Calculated properties

* orthorhombic HfZrTi2VN5 [Imm2]: vdW-DF-cx (remark: another spin order may be lower) magnetic moment per formula unit 0.53 μB
* monoclinic Rb3AmP2S8 [P21]: r2SCAN+rVV10 total magnetic moment per formula unit 6.00 μB
* orthorhombic Mn4Pt2LiCu intermetallic [C222]: DFT-r2SCAN net magnetic moment 0.08 μB per formula unit
* orthorhombic ScTaO3F2 [Pba2]: DFT-r2SCAN magnetic moment 0.00 μB per formula unit
* triclinic CsSc12In11Ta4Se36 [P-1]: r2SCAN+rVV10 magnetic moment 0.00 μB per formula unit
* rhombohedral PuHCl2 [R3m]: r2SCAN+rVV10 total magnetic moment 5.0 μB per formula unit
* hexagonal HfMn2O3 (hafnium manganese oxide) [P-62c]: DFT-HSE06 (remark: another spin order may be lower) magnetic moment 8.04 μB/formula unit
* rhombohedral cesium lanthanum double tungstate [R-3]: DFT-r2SCAN magnetic moment per formula unit 0.00 μB
* L10 CoPt: PBEsol+SOC M_tot 2.12 μB per formula unit
* monoclinic La2PdGe (lanthanum palladium germanide) [P21/m]: DFT-r2SCAN total magnetic moment 0.00 μB per formula unit
* Co4AlSi3 [Im-3m]: DFT-PBEsol total spin moment per formula unit 2.58 μB
* TiTaO4 [P-1]: r2SCAN+U (remark: the magnetic order is undecided) total magnetic moment 1.00 μB/formula unit
* AgBiS2 [R-3m]: DFT-r2SCAN magnetic moment 0.00 μB per formula unit
* monoclinic AlSbSiO5 [C2/c]: HSE06+D3 total magnetic moment per formula unit 0.00 μB
* tetragonal Sr5In3 intermetallic [I4/mcm]: DFT-PBE magnetic moment per formula unit 0.00 μB
* BaCaMn2O6 [C2221]: r2SCAN+U total magnetization per formula unit 0.00 μ_B
* ZnInGaTeS3 [P2/m]: r2SCAN+rVV10 net magnetic moment 0.00 μB per formula unit
* hexagonal YPdPt6Al4 intermetallic [P-6m2]: DFT-r2SCAN total magnetic moment 0.00 μB/formula unit
* monoclinic CoNi3Cu3 intermetallic [Cm]: DFT-PBEsol (remark: another spin order may be lower) net magnetic moment 3.21 μB per formula unit
* tetragonal Cs4K2Fe2O5 (cesium potassium iron oxide) [P42/mnm]: PBE+U net magnetic moment 0.00 μB per formula unit
* triclinic Cs4Co2VReN7 [P-1]: DFT-r2SCAN net magnetic moment 0.00 μB/formula unit
* tetragonal Li2CaMgBi2 intermetallic [P-4m2]: DFT-r2SCAN magnetic moment 0.00 μB/formula unit
* rhombohedral KBe2(BO3)Cl2 [R32]: r2SCAN+rVV10 net magnetic moment 0.00 μB per formula unit
* tetragonal CsK2FeCl5 (cesium potassium iron chloride) [I4/mcm]: r2SCAN+U+rVV10 total spin moment 0.00 μB per formula unit